DFT results

Task: estimate the r2SCAN result for Hf2AlSn [P21/m].
Answer: second-order elastic constant C11 202 GPa, second-order elastic constant C12 70.5 GPa, second-order elastic constant C13 98.2 GPa, second-order elastic constant C22 195 GPa, second-order elastic constant C23 88.1 GPa and second-order elastic constant C33 143 GPa

Task: estimate the r2SCAN result for Ca2LaCu9 [R-3m].
Answer: second-order elastic constant C11 117 GPa, second-order elastic constant C12 68.2 GPa, second-order elastic constant C13 64.7 GPa, second-order elastic constant C33 148 GPa, second-order elastic constant C44 33.1 GPa and second-order elastic constant C14 4.9 GPa

Q: What does r2SCAN give for La2Ni2Zn3Al [Cm]?
A: The second-order elastic constant C46 is -0.3 GPa.

Q: What does r2SCAN give for MgTiRhIn [P4mm]?
A: The second-order elastic constant C11 is 193 GPa, the second-order elastic constant C12 is 45.5 GPa, the second-order elastic constant C13 is 68.1 GPa, the second-order elastic constant C33 is 99.4 GPa, the second-order elastic constant C44 is 56.3 GPa and the second-order elastic constant C66 is 61.8 GPa.

Task: estimate the r2SCAN result for ZrAgInAl [Pmmm].
Answer: second-order elastic constant C44 64.5 GPa, second-order elastic constant C55 66.2 GPa and second-order elastic constant C66 69.5 GPa

Q: What does r2SCAN+rVV10 give for C4H12BKO12Sr [P1]?
A: The second-order elastic constant C24 is 1.6 GPa, the second-order elastic constant C25 is 1.2 GPa, the second-order elastic constant C26 is 1.1 GPa, the second-order elastic constant C34 is 2.3 GPa, the second-order elastic constant C35 is 2.5 GPa and the second-order elastic constant C36 is 5.9 GPa.

Q: What does r2SCAN give for Mg6CuGa2 [P-62m]?
A: The second-order elastic constant C11 is 109 GPa, the second-order elastic constant C12 is 31.4 GPa, the second-order elastic constant C13 is 34.8 GPa, the second-order elastic constant C33 is 71.9 GPa and the second-order elastic constant C44 is 29.0 GPa.

Q: What does r2SCAN give for lithium neodymium tetraphosphate [C2/c]?
A: The second-order elastic constant C46 is 3.9 GPa.

Q: What does r2SCAN+rVV10 give for Ti2TeS6 [C2/m]?
A: The second-order elastic constant C11 is 48.5 GPa, the second-order elastic constant C12 is 18.1 GPa, the second-order elastic constant C13 is 43.0 GPa, the second-order elastic constant C22 is 134 GPa, the second-order elastic constant C23 is 18.3 GPa and the second-order elastic constant C33 is 66.0 GPa.

Q: What does r2SCAN+rVV10 give for AuScTe2 [P21/c]?
A: The second-order elastic constant C11 is 36.9 GPa, the second-order elastic constant C12 is 9.3 GPa, the second-order elastic constant C13 is 25.0 GPa, the second-order elastic constant C22 is 60.9 GPa, the second-order elastic constant C23 is 11.8 GPa and the second-order elastic constant C33 is 72.9 GPa.

Task: estimate the r2SCAN+rVV10 result for PdIrSe6 [P-1].
Answer: second-order elastic constant C11 167 GPa, second-order elastic constant C12 32.4 GPa, second-order elastic constant C13 24.9 GPa, second-order elastic constant C22 151 GPa, second-order elastic constant C23 0.7 GPa and second-order elastic constant C33 64.4 GPa

Task: estimate the r2SCAN result for ErNiGa4 [Cmcm].
Answer: second-order elastic constant C44 46.1 GPa, second-order elastic constant C55 71.6 GPa and second-order elastic constant C66 50.9 GPa

Q: What does r2SCAN give for KNaPrNbO5 [P4/nmm]?
A: The second-order elastic constant C11 is 185 GPa, the second-order elastic constant C12 is 39.3 GPa, the second-order elastic constant C13 is 46.8 GPa, the second-order elastic constant C33 is 114 GPa, the second-order elastic constant C44 is 31.5 GPa and the second-order elastic constant C66 is 29.2 GPa.

Task: estimate the r2SCAN result for Sc6SiSe5 [C2/m].
Answer: second-order elastic constant C11 147 GPa, second-order elastic constant C12 45.0 GPa, second-order elastic constant C13 56.9 GPa, second-order elastic constant C22 146 GPa, second-order elastic constant C23 57.8 GPa and second-order elastic constant C33 134 GPa

Task: estimate the r2SCAN result for Sr2Cu(SeO3)3 [P-1].
Answer: second-order elastic constant C44 28.3 GPa, second-order elastic constant C55 33.0 GPa, second-order elastic constant C66 28.2 GPa, second-order elastic constant C14 -2.1 GPa, second-order elastic constant C15 4.9 GPa and second-order elastic constant C16 4.2 GPa

Q: What does r2SCAN give for BaPd3Zn2 [P6/mmm]?
A: The second-order elastic constant C11 is 150 GPa, the second-order elastic constant C12 is 58.8 GPa, the second-order elastic constant C13 is 71.4 GPa, the second-order elastic constant C33 is 180 GPa and the second-order elastic constant C44 is 42.5 GPa.